Compound, Symmetry, System, Functional, Remark, Result
BaAuZn2Ga, "Imm2, No. 44", -, r2SCAN meta-GGA, -, Ga quadrupolar coupling magnitude 10.5 MHz; highest NQR transition frequency for Ga 5.26 MHz
Cs3AgSi4, "Pmmn, No. 59", -, r2SCAN meta-GGA, -, ΔE_hull 0.0 meV/atom; cohesive energy of the solid 3.09 eV/atom; calculated density 3.60 g/cm3
In3PSb2, "P3m1, No. 156", -, SCAN, doubtful: it includes the strain energy of another functional's geometry, ΔH_f -0.18 eV/atom
Ba2LaCr2TaO8, P4/mmm, -, r²SCAN+U, -, La quadrupolar coupling magnitude 18.6 MHz; highest NQR transition frequency for La 3.98 MHz; electric field gradient V_zz at Cr 2.01 ×10²¹ V/m²; η_Q(Cr) 0.00; Cr quadrupolar coupling magnitude 7.28 MHz; highest NQR transition frequency for Cr 3.64 MHz
CuTa2O6, P-1, "(100) surface, 3.6 Å film", PBEsol+DMFT, not the ground state, largest local d moment surviving at long times in the paramagnet 0.852 μ_B; largest equal-time local magnetic moment of any d shell 0.941 μ_B
Hf2Si (dihafnium silicide), "I4/mcm, No. 140", "neutral Si vacancy, Si-rich limit", r2SCAN meta-GGA, -, energy of formation 3.77 eV
Zr2SnS2Se4, "P3m1, No. 156", -, rVV10, -, polycrystalline shear modulus in the Voigt-Reuss-Hill approximation 21.02 GPa; VRH-averaged elastic modulus E 52.82 GPa; single-crystal elastic constant C11 109.3 GPa; single-crystal elastic constant C12 27.28 GPa; single-crystal elastic constant C13 13.46 GPa
ordered Mg0.5Zn0.5Se, "P-4m2, No. 115", "Mg hopping between interstitial positions, ion charge: 2, path: the easiest that leads in all three directions", r²SCAN+rVV10 on a learned potential's paths, -, energy barrier for 3D migration 0.85 eV
Ru3PtAl4, Pmmm, -, GGA-PBEsol, -, average volume per atom 13.3 Å³/atom
InNp2Cl8, "C2/m, No. 12", -, r²SCAN+rVV10, -, ΔH_f -2.11 eV/atom
KBa2V2F11, "C2/m, No. 12", -, r²SCAN+U, -, net magnetic moment μ 0.00 μ_B/atom
Ti3O(11-23) slab, "R-3c, No. 167", -, r2SCAN meta-GGA, -, E_vac − E_F 3.93 eV
CoSi (cobalt monosilicide), "C2/m, No. 12", -, r2SCAN meta-GGA, -, elastic modulus c46 -6.4 GPa
Fr4MnCl6, "R-3c, No. 167", -, r²SCAN+U+rVV10, the magnetic order is undecided, largest atom-resolved magnetic moment 4.54 μ_B; magnetisation μ_0M 0.00 T; FM stabilisation energy against the most favourable competing order 0.0 meV per magnetic atom
Ba3Rh2MoO9, "P63/mmc, No. 194", -, r2SCAN meta-GGA, without LO-TO splitting, maximum zone-center phonon frequency (no LO-TO splitting) 777 cm-1
SrAgZn, Pnma, -, r2SCAN meta-GGA, -, unscreened Drude plasma frequency ħω_p 4.51 eV; lowest bare plasma energy over all polarisations 3.51 eV; energy of the lowest plasmon mode 8.55 eV; plasmonic quality factor −ε_1/ε_2 at 633 nm 0.60; solar absorptivity of the opaque material 31 %; fraction of daylight transmitted by a 10-nm-thick film 29 %
CsKAs2O4, C2, on the lattice of CsKSb2O4, r²SCANh, -, calculated band gap E_g 3.55 eV
ZnSnBiSb, "R3m, No. 160", -, "Meep, on r²SCAN+rVV10", -, wire-grid PER at 193 nm 9.4 dB; transmittance of the wire-grid polariser at a wavelength of 193 nm 27 %
BiScF6, R-3, -, r2SCAN meta-GGA, -, vibrational Helmholtz free energy at 50 K 41 meV/atom; vibrational Helmholtz free energy at 100 K 37 meV/atom; vibrational Helmholtz free energy at 200 K 18 meV/atom; vibrational Helmholtz free energy at 298 K -11 meV/atom; vibrational Helmholtz free energy at 600 K -138 meV/atom; vibrational Helmholtz free energy at 1000 K -365 meV/atom
GaNpBr4, Imma, -, r²SCAN+rVV10, -, energy offset ΔE to the next same-spin valence band 0.04 eV
CoPt2Pd, "P-1, No. 2", -, EAM (force field), -, average volume per atom 13.9 Å³/atom
Ba2BN2F, "Pnma, No. 62", -, r2SCAN meta-GGA, -, average electron effective mass 0.90 m0
Fe3Pt12Al, "P4/mmm, No. 123", "+2.25% equibiaxial strain in (001), other strain components zero", GGA-PBEsol, -, net magnetic moment μ 0.30 μ_B/atom
Y2SbSe, "R-3m, No. 166", at the lattice parameters of Sc2SbSe, r2SCAN meta-GGA, -, DOS near E_F (about ±0.2 eV) 0.322 states/eV per atom; Fermi-surface average of v_F 7.325 10⁵ m/s
C19H25NO8, P1, -, r²SCAN+rVV10 shifted to the HSE06 gap, -, "refractive index (589 nm, 48° from c) 1.54; refractive index at 589 nm in a direction 35° from the a axis 1.72; refractive index at 589 nm in a direction 25° from the b axis 1.73"
Sc3Au2Sn3, "P-62m, No. 189", -, r2SCAN meta-GGA, -, spectral reflectance R(λ) at 450 nm 54 %; spectral reflectance R(λ) at 550 nm 53 %; spectral reflectance R(λ) at 633 nm 59 %; spectral reflectance R(λ) at 650 nm 60 %
ordered Mg0.25Hg0.75Se, "I-42m, No. 121", -, r²SCAN+SOC, "The undoped crystal's own electrons and holes change the coefficient by 10 μV/K or more up to 10¹⁹ per cm³ at 600 K and up to 10²⁰ at 900 K, and the second set's often at heavier doping and lower temperature too. Those values, of which some even have their sign reversed, hang on the gap, and on giving electrons and holes the same relaxation time. r2SCAN usually makes a gap too narrow. HSE06 gives these bands a gap of 0.69 eV", intrinsic Seebeck coefficient at 300 K with DOS scattering -345 μV/K; intrinsic Seebeck coefficient at 600 K with DOS scattering -156 μV/K; intrinsic Seebeck coefficient at 900 K with DOS scattering -103 μV/K
Sc3Hf5, "Pmm2, No. 25", -, r2SCAN meta-GGA, -, net magnetic moment μ 0.03 μ_B/atom
Y4MgIr, F-43m, -, r2SCAN meta-GGA, -, average volume per atom 27.3 Å³/atom
La2Ni3Sn5, "Ibam, No. 72", -, r2SCAN meta-GGA, -, ΔH_f -0.57 eV/atom
Y2Ag2Al3, C2/m, -, r2SCAN meta-GGA, -, imaginary dielectric function ε_2 (interband only) at 3 eV 12; imaginary dielectric function ε_2 (interband only) at 5 eV 7.0
K2ReF7, "C2/c, No. 15", -, r2SCAN meta-GGA, -, ΔE_hull 30 meV/atom; cohesive energy of the solid 4.28 eV/atom; calculated density 4.30 g/cm3; E_form (SOC) -2.733 eV/atom